First-principles data

Task: estimate the r2SCAN meta-GGA result for alpha-Li2MnSnS4.
Answer: average on-site force constant of Li 45 N/m, average on-site force constant of Mn 111 N/m, average on-site force constant of Sn 239 N/m and average on-site force constant of S 122 N/m